According to r²SCAN+rVV10, KSb₂ (C2/m) has an isochoric heat capacity (50 K) of 41.4 J/(mol K), an isochoric heat capacity (100 K) of 62.4 J/(mol K), an isochoric heat capacity (200 K) of 71.4 J/(mol K), an isochoric heat capacity (298 K) of 73.2 J/(mol K), an isochoric heat capacity (600 K) of 74.4 J/(mol K) and an isochoric heat capacity (1000 K) of 74.7 J/(mol K).
At the DFT (r2SCAN) level, Sc3NiSi3 (C2/m) shows an isochoric heat capacity (50 K) of 20.3 J/(mol K), an isochoric heat capacity (100 K) of 74.2 J/(mol K), an isochoric heat capacity (200 K) of 134.4 J/(mol K), an isochoric heat capacity (298 K) of 154.0 J/(mol K), an isochoric heat capacity (600 K) of 169.4 J/(mol K) and an isochoric heat capacity (1000 K) of 172.9 J/(mol K).
At the DFT (r2SCAN) level, gallosilicate sodalite Na₄Ga₃Si₃O₁₂Cl shows an isochoric heat capacity (50 K) of 76 J/(mol K), an isochoric heat capacity (100 K) of 191 J/(mol K), an isochoric heat capacity (200 K) of 331 J/(mol K), an isochoric heat capacity (298 K) of 412 J/(mol K), an isochoric heat capacity (600 K) of 513 J/(mol K) and an isochoric heat capacity (1000 K) of 550 J/(mol K).
At the r²SCAN+rVV10 level, W₃MoSe₈ (P-6m2) shows an isochoric heat capacity (50 K) of 62 J/(mol K), an isochoric heat capacity (100 K) of 164 J/(mol K), an isochoric heat capacity (200 K) of 252 J/(mol K), an isochoric heat capacity (298 K) of 276 J/(mol K), an isochoric heat capacity (600 K) of 293 J/(mol K) and an isochoric heat capacity (1000 K) of 298 J/(mol K).
According to r²SCAN+U+rVV10, CsMn₄Cl₉ (I4₁/a) has an isochoric heat capacity (50 K) of 122 J/(mol K), an isochoric heat capacity (100 K) of 234 J/(mol K), an isochoric heat capacity (200 K) of 311 J/(mol K), an isochoric heat capacity (298 K) of 330 J/(mol K), an isochoric heat capacity (600 K) of 344 J/(mol K) and an isochoric heat capacity (1000 K) of 347 J/(mol K).
At the DFT (r2SCAN) level, Be₂Ge₂As₃P (C2) shows an isochoric heat capacity (50 K) of 33.6 J/(mol K), an isochoric heat capacity (100 K) of 83.2 J/(mol K), an isochoric heat capacity (200 K) of 140.8 J/(mol K), an isochoric heat capacity (298 K) of 166.4 J/(mol K), an isochoric heat capacity (600 K) of 190.4 J/(mol K) and an isochoric heat capacity (1000 K) of 196.0 J/(mol K).
According to DFT (r2SCAN), α-CaAlF5 (C2/c) has an isochoric heat capacity (50 K) of 21.7 J/(mol K), an isochoric heat capacity (100 K) of 60.2 J/(mol K), an isochoric heat capacity (200 K) of 113.4 J/(mol K), an isochoric heat capacity (298 K) of 139.3 J/(mol K), an isochoric heat capacity (600 K) of 163.8 J/(mol K) and an isochoric heat capacity (1000 K) of 170.8 J/(mol K).
At the DFT (r2SCAN) level, Sr₃GdRhO₆ (R-3c) shows an isochoric heat capacity (50 K) of 42 J/(mol K), an isochoric heat capacity (100 K) of 111 J/(mol K), an isochoric heat capacity (200 K) of 194 J/(mol K), an isochoric heat capacity (298 K) of 230 J/(mol K), an isochoric heat capacity (600 K) of 262 J/(mol K) and an isochoric heat capacity (1000 K) of 270 J/(mol K).
At the r²SCAN+U level, Ni₂VO₃(PO₄) (Cm) shows an isochoric heat capacity (50 K) of 25 J/(mol K), an isochoric heat capacity (100 K) of 78 J/(mol K), an isochoric heat capacity (200 K) of 150 J/(mol K), an isochoric heat capacity (298 K) of 190 J/(mol K), an isochoric heat capacity (600 K) of 243 J/(mol K) and an isochoric heat capacity (1000 K) of 262 J/(mol K).
According to DFT (r2SCAN), Fe₇Co (P4/mmm) has an isochoric heat capacity (50 K) of 22.4 J/(mol K), an isochoric heat capacity (100 K) of 91.2 J/(mol K), an isochoric heat capacity (200 K) of 160.0 J/(mol K), an isochoric heat capacity (298 K) of 180.0 J/(mol K), an isochoric heat capacity (600 K) of 194.4 J/(mol K) and an isochoric heat capacity (1000 K) of 197.6 J/(mol K).
At the r²SCAN+rVV10 level, Cu2MnAlTe4 (I-42m) shows an isochoric heat capacity (50 K) of 80.8 J/(mol K), an isochoric heat capacity (100 K) of 140.0 J/(mol K), an isochoric heat capacity (200 K) of 179.2 J/(mol K), an isochoric heat capacity (298 K) of 189.6 J/(mol K), an isochoric heat capacity (600 K) of 196.8 J/(mol K) and an isochoric heat capacity (1000 K) of 198.4 J/(mol K).
According to DFT (r2SCAN), Sr₅Cu₂O₈ (I4/mmm) has an isochoric heat capacity (50 K) of 58 J/(mol K), an isochoric heat capacity (100 K) of 150 J/(mol K), an isochoric heat capacity (200 K) of 261 J/(mol K), an isochoric heat capacity (298 K) of 312 J/(mol K), an isochoric heat capacity (600 K) of 356 J/(mol K) and an isochoric heat capacity (1000 K) of 368 J/(mol K).
Measurements on MnS (Fm-3m) find a heat capacity of 11.94 cal/(mol K) (α, 298.15 K, calorimetry). At the DFT (r2SCAN) level, α-manganese(II) sulfide (MnS) shows an isochoric heat capacity (50 K) of 12.8 J/(mol K), an isochoric heat capacity (100 K) of 30.4 J/(mol K), an isochoric heat capacity (200 K) of 43.2 J/(mol K), an isochoric heat capacity (298 K) of 46.6 J/(mol K), an isochoric heat capacity (600 K) of 49.0 J/(mol K) and an isochoric heat capacity (1000 K) of 49.6 J/(mol K).
At the DFT (r2SCAN) level, B2 YZn shows an isochoric heat capacity (50 K) of 23.0 J/(mol K), an isochoric heat capacity (100 K) of 39.8 J/(mol K), an isochoric heat capacity (200 K) of 47.0 J/(mol K), an isochoric heat capacity (298 K) of 48.6 J/(mol K), an isochoric heat capacity (600 K) of 49.6 J/(mol K) and an isochoric heat capacity (1000 K) of 49.8 J/(mol K).
At the r²SCAN+U level, CoCrF6 (P-1) shows an isochoric heat capacity (50 K) of 20.8 J/(mol K), an isochoric heat capacity (100 K) of 68.0 J/(mol K), an isochoric heat capacity (200 K) of 132.0 J/(mol K), an isochoric heat capacity (298 K) of 161.6 J/(mol K), an isochoric heat capacity (600 K) of 188.8 J/(mol K) and an isochoric heat capacity (1000 K) of 195.2 J/(mol K).
According to DFT (r2SCAN), Ba12Cl5F19 (P-62m) has an isochoric heat capacity (50 K) of 274 J/(mol K), an isochoric heat capacity (100 K) of 565 J/(mol K), an isochoric heat capacity (200 K) of 781 J/(mol K), an isochoric heat capacity (298 K) of 842 J/(mol K), an isochoric heat capacity (600 K) of 882 J/(mol K) and an isochoric heat capacity (1000 K) of 893 J/(mol K).
At the r²SCAN+U level, Ruddlesden-Popper Sr₃Fe₂O₆ (I4/mmm) shows an isochoric heat capacity (50 K) of 40 J/(mol K), an isochoric heat capacity (100 K) of 110 J/(mol K), an isochoric heat capacity (200 K) of 192 J/(mol K), an isochoric heat capacity (298 K) of 228 J/(mol K), an isochoric heat capacity (600 K) of 261 J/(mol K) and an isochoric heat capacity (1000 K) of 270 J/(mol K).
According to DFT (r2SCAN), TbPtSb (F-43m) has an isochoric heat capacity (50 K) of 33.6 J/(mol K), an isochoric heat capacity (100 K) of 58.8 J/(mol K), an isochoric heat capacity (200 K) of 70.2 J/(mol K), an isochoric heat capacity (298 K) of 72.6 J/(mol K), an isochoric heat capacity (600 K) of 74.4 J/(mol K) and an isochoric heat capacity (1000 K) of 74.7 J/(mol K).
According to DFT (r2SCAN), MgSnF₄ (P-1) has an isochoric heat capacity (50 K) of 27.6 J/(mol K), an isochoric heat capacity (100 K) of 66.0 J/(mol K), an isochoric heat capacity (200 K) of 111.0 J/(mol K), an isochoric heat capacity (298 K) of 129.0 J/(mol K), an isochoric heat capacity (600 K) of 144.0 J/(mol K) and an isochoric heat capacity (1000 K) of 147.6 J/(mol K).
At the DFT (r2SCAN) level, CaMg(AsO4)F (C2/c) shows an isochoric heat capacity (50 K) of 20.0 J/(mol K), an isochoric heat capacity (100 K) of 60.8 J/(mol K), an isochoric heat capacity (200 K) of 118.4 J/(mol K), an isochoric heat capacity (298 K) of 148.8 J/(mol K), an isochoric heat capacity (600 K) of 182.4 J/(mol K) and an isochoric heat capacity (1000 K) of 192.8 J/(mol K).
At the r²SCAN+U level, Sr2Ni(SeO3)2Cl2 (P21/c) shows an isochoric heat capacity (50 K) of 69 J/(mol K), an isochoric heat capacity (100 K) of 152 J/(mol K), an isochoric heat capacity (200 K) of 229 J/(mol K), an isochoric heat capacity (298 K) of 265 J/(mol K), an isochoric heat capacity (600 K) of 306 J/(mol K) and an isochoric heat capacity (1000 K) of 317 J/(mol K).
According to r²SCAN+rVV10, InAlSb2 (P-4m2) has an isochoric heat capacity (50 K) of 37.6 J/(mol K), an isochoric heat capacity (100 K) of 65.6 J/(mol K), an isochoric heat capacity (200 K) of 87.6 J/(mol K), an isochoric heat capacity (298 K) of 93.6 J/(mol K), an isochoric heat capacity (600 K) of 98.0 J/(mol K) and an isochoric heat capacity (1000 K) of 99.2 J/(mol K).
According to r²SCAN+rVV10, Cu₂CrS₄ (I-42m) has an isochoric heat capacity (50 K) of 35.7 J/(mol K), an isochoric heat capacity (100 K) of 79.1 J/(mol K), an isochoric heat capacity (200 K) of 130.9 J/(mol K), an isochoric heat capacity (298 K) of 151.2 J/(mol K), an isochoric heat capacity (600 K) of 168.0 J/(mol K) and an isochoric heat capacity (1000 K) of 172.2 J/(mol K).
According to DFT (r2SCAN), Cr₃Se₃S (Cm) has an isochoric heat capacity (50 K) of 38.5 J/(mol K), an isochoric heat capacity (100 K) of 100.8 J/(mol K), an isochoric heat capacity (200 K) of 149.1 J/(mol K), an isochoric heat capacity (298 K) of 162.4 J/(mol K), an isochoric heat capacity (600 K) of 171.5 J/(mol K) and an isochoric heat capacity (1000 K) of 173.6 J/(mol K).
At the DFT (r2SCAN) level, Ba3W2O9 (R-3c) shows an isochoric heat capacity (50 K) of 80 J/(mol K), an isochoric heat capacity (100 K) of 150 J/(mol K), an isochoric heat capacity (200 K) of 231 J/(mol K), an isochoric heat capacity (298 K) of 276 J/(mol K), an isochoric heat capacity (600 K) of 325 J/(mol K) and an isochoric heat capacity (1000 K) of 340 J/(mol K).
Measurements on Pb3(PO4)2 (C2/c) find a heat capacity of 61.25 cal/(mol K) (298 K). At the r²SCAN+rVV10 level, ferroelastic lead(II) phosphate (Pb3(PO4)2) shows an isochoric heat capacity (50 K) of 79 J/(mol K), an isochoric heat capacity (100 K) of 136 J/(mol K), an isochoric heat capacity (200 K) of 198 J/(mol K), an isochoric heat capacity (298 K) of 235 J/(mol K), an isochoric heat capacity (600 K) of 290 J/(mol K) and an isochoric heat capacity (1000 K) of 311 J/(mol K).
At the r²SCAN+rVV10 level, germanium triphosphide (GeP₃) (R-3m) shows an isochoric heat capacity (50 K) of 16.8 J/(mol K), an isochoric heat capacity (100 K) of 44.4 J/(mol K), an isochoric heat capacity (200 K) of 75.6 J/(mol K), an isochoric heat capacity (298 K) of 87.2 J/(mol K), an isochoric heat capacity (600 K) of 96.4 J/(mol K) and an isochoric heat capacity (1000 K) of 98.4 J/(mol K).
According to r²SCAN+rVV10, Ca₃SbP (Pnma) has an isochoric heat capacity (50 K) of 41.5 J/(mol K), an isochoric heat capacity (100 K) of 80.5 J/(mol K), an isochoric heat capacity (200 K) of 109.5 J/(mol K), an isochoric heat capacity (298 K) of 117.0 J/(mol K), an isochoric heat capacity (600 K) of 123.0 J/(mol K) and an isochoric heat capacity (1000 K) of 124.0 J/(mol K).
According to DFT (r2SCAN), BaCu2Si2O7 (Pnma) has an isochoric heat capacity (50 K) of 40 J/(mol K), an isochoric heat capacity (100 K) of 94 J/(mol K), an isochoric heat capacity (200 K) of 166 J/(mol K), an isochoric heat capacity (298 K) of 209 J/(mol K), an isochoric heat capacity (600 K) of 266 J/(mol K) and an isochoric heat capacity (1000 K) of 287 J/(mol K).
According to DFT (r2SCAN), Pr(HCO2)3 (R3m) has an isochoric heat capacity (50 K) of 34 J/(mol K), an isochoric heat capacity (100 K) of 95 J/(mol K), an isochoric heat capacity (200 K) of 150 J/(mol K), an isochoric heat capacity (298 K) of 176 J/(mol K), an isochoric heat capacity (600 K) of 234 J/(mol K) and an isochoric heat capacity (1000 K) of 274 J/(mol K).
At the r²SCAN+U level, MgNiCoF₆ (P-31c) shows an isochoric heat capacity (50 K) of 21.6 J/(mol K), an isochoric heat capacity (100 K) of 75.6 J/(mol K), an isochoric heat capacity (200 K) of 153.9 J/(mol K), an isochoric heat capacity (298 K) of 186.3 J/(mol K), an isochoric heat capacity (600 K) of 214.2 J/(mol K) and an isochoric heat capacity (1000 K) of 220.5 J/(mol K).
According to DFT (r2SCAN), CaMg₂CrN₄ (Pmn2₁) has an isochoric heat capacity (50 K) of 14.4 J/(mol K), an isochoric heat capacity (100 K) of 48.0 J/(mol K), an isochoric heat capacity (200 K) of 107.2 J/(mol K), an isochoric heat capacity (298 K) of 141.6 J/(mol K), an isochoric heat capacity (600 K) of 180.8 J/(mol K) and an isochoric heat capacity (1000 K) of 192.0 J/(mol K).